{"compound": "ThRaSb2", "space_group": "R-3m", "method": "r2SCAN+rVV10", "antimony electric field gradient (Vzz) [×10²¹ V/m²]": 1.30, "ηQ(Sb)": 0.00, "Sb quadrupolar coupling magnitude [MHz]": 17.0, "max. NQR freq. (Sb) [MHz]": 5.11}
{"compound": "AuPO4", "space_group": "C2/c", "method": "PBEsol", "remark": "doubtful: two programs disagree under PBEsol", "mean linear thermal expansivity at 300 K [10⁻⁶/K]": 4.515}
{"compound": "SrLa2RhO6", "space_group": "P21/c", "method": "r²SCAN", "lanthanum electric field gradient (Vzz) [×10²¹ V/m²]": -15.0, "ηQ(La)": 0.67, "La quadrupolar coupling magnitude [MHz]": 74.9, "max. NQR freq. (La) [MHz]": 15.3, "strontium electric field gradient (Vzz) [×10²¹ V/m²]": 3.53, "ηQ(Sr)": 0.79}
{"compound": "silicon monotelluride (SiTe)", "space_group": "Cmc21", "method": "HSE06 with spin–orbit coupling", "electrical conductivity per relaxation time σ/τ of the undoped material at 600 K [×10¹⁸ per Ω m s]": 0.0015, "electrical conductivity per relaxation time σ/τ of the undoped material at 900 K [×10¹⁸ per Ω m s]": 0.052}
{"compound": "ThGeS", "space_group": "I4/mmm", "system": "negative charge carriers (e⁻)", "method": "r2SCAN with spin–orbit coupling", "remark": "The undoped crystal's own electrons and holes change the coefficient by 10 μV/K or more up to 10²¹ per cm³ at 300 K, up to 10²¹ at 600 K and up to 10²¹ at 900 K, and the second set's often at heavier doping and lower temperature too. Those values, of which some even have their sign reversed, hang on the overlap, and on giving electrons and holes the same relaxation time. r2SCAN can close a real gap. HSE06 gives these bands no gap", "Seebeck coefficient at 600 K and a carrier concentration of 1e+19 cm⁻³ [μV K⁻¹]": 54, "Seebeck coefficient at 600 K and a carrier concentration of 1e+20 cm⁻³ [μV K⁻¹]": 57, "Seebeck coefficient at 600 K and a carrier concentration of 1e+21 cm⁻³ [μV K⁻¹]": 51}
{"compound": "ReTmSr2O6", "space_group": "Fm-3m", "method": "r²SCAN", "Sr 4d PDOS at EF (states/eV/Sr atom)": 0.068, "Tm 5d PDOS at EF (states/eV/Tm atom)": 0.039, "Re 5d PDOS at EF (states/eV/Re atom)": 1.87, "O 2p PDOS at EF (states/eV/O atom)": 0.19}
{"compound": "monticellite (calcium magnesium orthosilicate)", "space_group": "Pnma", "system": "temperature: 300", "method": "PBEsol", "maximum directional κ_lat at T = 300 K from the phonon BTE with PBEsol force constants [W m-1 K-1]": 7.45, "PBEsol-BTE mean phonon thermal conductivity at 300 K neglecting phonon-isotope scattering [W m-1 K-1]": 6.61, "relative contribution of four-phonon processes to the scattering of heat-carrying modes at 300 K, from the Boltzmann transport equation with the PBEsol functional [%]": 5.0, "thermal-conductivity-weighted median phonon mean free path Λ50 at 300 K (Boltzmann transport, PBEsol) [nm]": 25.3, "a-axis lattice thermal conductivity at 300 K (BTE, PBEsol) [W m-1 K-1]": 4.78, "κph,b (300 K, PBEsol BTE) [W m-1 K-1]": 7.45, "measured": "thermal conductivity 3.19 W/(m K) (monticellite, 298 K)"}
{"compound": "P4/mmm NbRu(111) on P-4m2 InGaAs2(001) [zincblende (100)]", "method": "r2SCAN+rVV10", "shortest nearest-neighbour distance across the interface [Å]": 2.43, "interfacial dipole [eV]": 0.37}
{"compound": "Be2MgTe2Se", "space_group": "P3m1", "method": "r2SCAN+rVV10", "ΔHf [eV/atom]": -0.77}
{"compound": "HfTaFe2", "space_group": "P4/mmm", "method": "r²SCAN", "ΔHf [eV/atom]": -0.09}
{"compound": "SnSc3B", "space_group": "Pm-3m", "method": "r²SCAN", "B 2p electron count per atom (filled states)": 2.8, "centre of gravity of the occupied B 2p states with respect to the Fermi energy [eV]": -1.50}
{"compound": "LiMoO2", "space_group": "R-3m", "method": "r2SCAN+U and HSE06", "optical dielectric constant": 5.81, "ionic contribution to the dielectric constant": 10.9, "refr. index": 2.41, "birefringence Δn": 0.784, "sub-bandgap reflectance": 0.171, "electronic polarisability [Å³ per formula unit]": 5.97}
{"compound": "hafnium oxysulfide (HfOS)", "space_group": "P213", "system": "Hf_i center", "method": "r2SCAN with HSE06 band edges", "remark": "further charges may be stable", "(3+/4+) CTL above the VBM [eV]": 1.10, "(3+/4+) CTL below the CBM [eV]": 2.91, "(2+/3+) CTL above the VBM [eV]": 1.99, "(2+/3+) CTL below the CBM [eV]": 2.02, "(+/2+) CTL above the VBM [eV]": 2.89, "(+/2+) CTL below the CBM [eV]": 1.12}
{"compound": "Ca2IClF2", "space_group": "P4mm", "method": "r2SCAN shifted to the HSE06 gap with spin–orbit coupling", "long-wavelength refractive index": 1.83, "optical dielectric constant": 3.36, "RI at 589 nm": 1.87, "birefringence in the long-wavelength limit": 0.051, "589 nm birefringence": 0.057, "Abbe's number": 34}
{"compound": "InCu4Lu", "space_group": "F-43m", "method": "PET-OMat-S (machine-learned potential)", "min. optical phonon freq. at Γ (imag. as negative) [1/cm]": 107.3}
{"compound": "Mg4RhPt", "space_group": "C2/m", "method": "r²SCAN", "Rh 4d electron count per atom (filled states)": 8.9, "centre of gravity of the occupied Rh 4d states with respect to the Fermi energy [eV]": -2.26, "Pt 5d electron count per atom (filled states)": 9.5, "centre of gravity of the occupied Pt 5d states with respect to the Fermi energy [eV]": -3.49}